Simulation summary

PdRuO4 in P21/c by r2SCAN => ∂E_g/∂p 19.3 meV/GPa, calculated band gap volume deformation potential -4.12 eV, calculated direct band gap deformation potential ∂E_g,dir/∂ln V -4.01 eV, d(log moment)/d(log volume) 1.45, bulk modulus 213 GPa
ZnGaAlTe₃Se in P1 by r2SCAN+rVV10 => ∂E_g/∂p -66.0 meV/GPa, calculated band gap volume deformation potential 2.56 eV, bulk modulus 38.8 GPa
HgZnS2 in P3m1 by r2SCAN => ∂E_g/∂p 29.7 meV/GPa, calculated band gap volume deformation potential -1.92 eV, calculated direct band gap deformation potential ∂E_g,dir/∂ln V -1.92 eV, bulk modulus 64.7 GPa
BaBi₂O₆ in P-31m by r2SCAN => ∂E_g/∂p 32.0 meV/GPa, calculated band gap volume deformation potential -2.24 eV, calculated direct band gap deformation potential ∂E_g,dir/∂ln V -1.86 eV, bulk modulus 70.1 GPa
Cu₂NiGeO₄ in P2/m by r2SCAN+U => ∂E_g/∂p 21.4 meV/GPa, calculated band gap volume deformation potential -3.44 eV, calculated direct band gap deformation potential ∂E_g,dir/∂ln V -3.85 eV, d(log moment)/d(log volume) 0.02, bulk modulus 161 GPa
Ba₅Ta₂O₉(O₂) in C2/c by r2SCAN => ∂E_g/∂p 2.5 meV/GPa, calculated band gap volume deformation potential -0.20 eV, calculated direct band gap deformation potential ∂E_g,dir/∂ln V -0.31 eV, bulk modulus 80.9 GPa
Ba₃NF₃ in P2₁/m by r2SCAN => ∂E_g/∂p -22.6 meV/GPa, calculated band gap volume deformation potential 1.05 eV, calculated direct band gap deformation potential ∂E_g,dir/∂ln V 1.13 eV, bulk modulus 46.4 GPa
Ag₂Sb₂S₅ in P-1 by r2SCAN => ∂E_g/∂p -22.6 meV/GPa, calculated band gap volume deformation potential 0.47 eV, calculated direct band gap deformation potential ∂E_g,dir/∂ln V -0.03 eV, bulk modulus 20.7 GPa
YVPt₂Sn₂ in Pmn2₁ by r2SCAN => ∂E_g/∂p 0.2 meV/GPa, calculated band gap volume deformation potential -0.02 eV, calculated direct band gap deformation potential ∂E_g,dir/∂ln V -0.75 eV, bulk modulus 125 GPa
Tl3B3S10 in P-1 by r2SCAN => ∂E_g/∂p 3.0 meV/GPa, calculated band gap volume deformation potential -0.06 eV, calculated direct band gap deformation potential ∂E_g,dir/∂ln V 0.26 eV, bulk modulus 19.1 GPa
FeCr₂TiO₆ in P1 by r2SCAN+U => ∂E_g/∂p 0.9 meV/GPa, calculated band gap volume deformation potential -0.19 eV, calculated direct band gap deformation potential ∂E_g,dir/∂ln V -0.45 eV, d(log moment)/d(log volume) 0.23, bulk modulus 212 GPa
P4S3 in Pnma by r2SCAN+rVV10 => ∂E_g/∂p -259 meV/GPa, calculated band gap volume deformation potential 2.76 eV, calculated direct band gap deformation potential ∂E_g,dir/∂ln V 2.49 eV, bulk modulus 10.6 GPa [expt.: P4S3 (α, Pnma): bulk modulus 5.9 GPa (298 K, isothermal)]
Na₂LiAlP₂ in Cmce by r2SCAN => ∂E_g/∂p 7.7 meV/GPa, calculated band gap volume deformation potential -0.34 eV, calculated direct band gap deformation potential ∂E_g,dir/∂ln V -0.31 eV, bulk modulus 43.6 GPa
beta-Mg3As2 in P-3m1 by r2SCAN => ∂E_g/∂p -17.3 meV/GPa, calculated band gap volume deformation potential 1.01 eV, calculated direct band gap deformation potential ∂E_g,dir/∂ln V -4.88 eV, bulk modulus 58.2 GPa
Sr₃YCoO₆ in R-3c by r2SCAN+U => ∂E_g/∂p 5.5 meV/GPa, calculated band gap volume deformation potential -0.67 eV, calculated direct band gap deformation potential ∂E_g,dir/∂ln V -0.88 eV, bulk modulus 121 GPa
Pb4Sb6S13 in C2/m by r2SCAN+rVV10 => ∂E_g/∂p -36.4 meV/GPa, calculated band gap volume deformation potential 1.24 eV, calculated direct band gap deformation potential ∂E_g,dir/∂ln V 1.24 eV, bulk modulus 34.0 GPa
CuGa3As2Te2 in P-4m2 by r2SCAN+rVV10 => ∂E_g/∂p 84.0 meV/GPa, calculated band gap volume deformation potential -5.52 eV, calculated direct band gap deformation potential ∂E_g,dir/∂ln V -5.58 eV, bulk modulus 65.8 GPa
C16H14CdN2O6 in C2/c by r2SCAN+rVV10 => ∂E_g/∂p -131 meV/GPa, calculated band gap volume deformation potential 2.25 eV, calculated direct band gap deformation potential ∂E_g,dir/∂ln V 2.61 eV, bulk modulus 17.2 GPa
Sr₃Y₂Ge₃O₁₂ garnet by r2SCAN => ∂E_g/∂p 38.7 meV/GPa, calculated band gap volume deformation potential -4.38 eV, calculated direct band gap deformation potential ∂E_g,dir/∂ln V -4.38 eV, bulk modulus 113 GPa
SrCu₂(SeO₃)₂Cl₂ in P2₁ by r2SCAN => ∂E_g/∂p -4.9 meV/GPa, calculated band gap volume deformation potential 0.23 eV, calculated direct band gap deformation potential ∂E_g,dir/∂ln V -1.34 eV, d(log moment)/d(log volume) 0.07, bulk modulus 45.8 GPa
Cs₄HgAs₂ in R-3m by r2SCAN+rVV10 => ∂E_g/∂p 126 meV/GPa, calculated band gap volume deformation potential -1.79 eV, calculated direct band gap deformation potential ∂E_g,dir/∂ln V -2.70 eV, bulk modulus 14.2 GPa
Zn₂FeV₃O₈ in R-3m by r2SCAN+U => ∂E_g/∂p -10.5 meV/GPa, calculated band gap volume deformation potential 1.97 eV, calculated direct band gap deformation potential ∂E_g,dir/∂ln V 1.92 eV, d(log moment)/d(log volume) 0.22, bulk modulus 187 GPa
AuSbS₂ in C2/c by r2SCAN+rVV10 => ∂E_g/∂p -254 meV/GPa, calculated band gap volume deformation potential 4.05 eV, calculated direct band gap deformation potential ∂E_g,dir/∂ln V 4.05 eV, bulk modulus 16.0 GPa
tetragonal double perovskite strontium zinc tungstate by r2SCAN => ∂E_g/∂p -14.1 meV/GPa, calculated band gap volume deformation potential 2.12 eV, bulk modulus 151 GPa
FeIn2S4 in I-42m by r2SCAN+rVV10 => ∂E_g/∂p 40.5 meV/GPa, calculated band gap volume deformation potential -1.56 eV, calculated direct band gap deformation potential ∂E_g,dir/∂ln V -1.65 eV, d(log moment)/d(log volume) 0.04, bulk modulus 38.6 GPa
C₁₆H₁₆O₂S in P-1 by r2SCAN+rVV10 => ∂E_g/∂p -116 meV/GPa, calculated band gap volume deformation potential 1.51 eV, calculated direct band gap deformation potential ∂E_g,dir/∂ln V 1.33 eV, bulk modulus 13.0 GPa
C₈H₈AgF₃N₄O₃S in P-1 by r2SCAN+rVV10 => ∂E_g/∂p -105 meV/GPa, calculated band gap volume deformation potential 1.63 eV, calculated direct band gap deformation potential ∂E_g,dir/∂ln V 1.47 eV, bulk modulus 15.6 GPa
Ga2TiF8 in C2/m by r2SCAN+U => ∂E_g/∂p -35.2 meV/GPa, calculated band gap volume deformation potential 1.65 eV, calculated direct band gap deformation potential ∂E_g,dir/∂ln V 1.72 eV, bulk modulus 47.0 GPa
2H-tungsten diselenide by r2SCAN+rVV10 => ∂E_g/∂p -90.2 meV/GPa, calculated band gap volume deformation potential 3.52 eV, calculated direct band gap deformation potential ∂E_g,dir/∂ln V -0.71 eV, bulk modulus 39.0 GPa [expt.: bulk modulus 72 GPa]
CuMgO₂ in I4₁/amd by r2SCAN => ∂E_g/∂p -15.5 meV/GPa, calculated band gap volume deformation potential 2.01 eV, calculated direct band gap deformation potential ∂E_g,dir/∂ln V 2.23 eV, d(log moment)/d(log volume) 0.23, bulk modulus 130 GPa
ZnMoN2 in P63/mmc by r2SCAN => ∂E_g/∂p 11.5 meV/GPa, calculated band gap volume deformation potential -3.16 eV, calculated direct band gap deformation potential ∂E_g,dir/∂ln V -3.24 eV, bulk modulus 275 GPa
Zn₂Ta₂O₇ in C2/c by r2SCAN => ∂E_g/∂p -33.2 meV/GPa, calculated band gap volume deformation potential 2.42 eV, bulk modulus 72.7 GPa